## PmPo (No. 225)
r2SCAN+rVV10 results
bare plasma frequency ωpl: 5.42 eV
Fermi velocity vF (rms): 7.65 ×10⁵ m/s
bulk resistivity × electron mean free path: 13.3 ×10⁻¹⁶ Ω m²

## TaNi6Zn (P-6m2)
r2SCAN results
ΔEf: -0.20 eV/atom